Simulation summary

Crystal & Symmetry & Case & Functional & Energy relative to the I-42d order [meV/atom] \\
\hline
LiAlO2 & I-42d & I-4 order & MS2 & 0.000 \\